Q: What does r2SCAN give for ZrNi/zinc oxide (000-1)?
A: The areal energy density of the interface is -3.84 J/m^2.

Task: estimate the r2SCAN+U result for Ba3Fe2HfO9 [P-3m1].
Answer: stiffness matrix element C11 285 GPa, stiffness matrix element C12 89.3 GPa, stiffness matrix element C13 78.9 GPa, stiffness matrix element C33 297 GPa, stiffness matrix element C44 81.9 GPa and stiffness matrix element C14 17.0 GPa